Calculated properties

[r2SCAN+rVV10] Ni₂CrS₄ (I4̄2m): cell volume V = 254.4 Å³, number of formula units Z = 2
[LDA] ZrNiAgSi₂ (I4̄m2): volume of the conventional unit cell (Z = 2) = 146.6 Å³